Compound & Space group & System & Method & Reorganisation energy λ for electron capture by a centre of charge +2 [eV] & avg. phonon energy (e⁻ capture at q = +2) [meV] & Lower-bound Huang-Rhys factor for capture of an electron by the defect with charge +2 \\
\hline
4H-SiC & P63mc & Ta on C's site, site 2a at 0 0 0.19 & r2SCAN with HSE06 band edges & 0.44 & 57 & 7.7 \\